Computed values

Q: What does the study of a defect in DD-RSH-CAM (on r2SCAN+rVV10's structures) give for a S vacancy in Zn2In2S5 (space group R3m, no. 160)?
A: The energy distance from the anion vacancy's deepest charge transition level to the closer band edge with the DD-RSH-CAM hybrid functional is 0.53 eV and the DD-RSH-CAM donor ionization energy is 0.53 eV.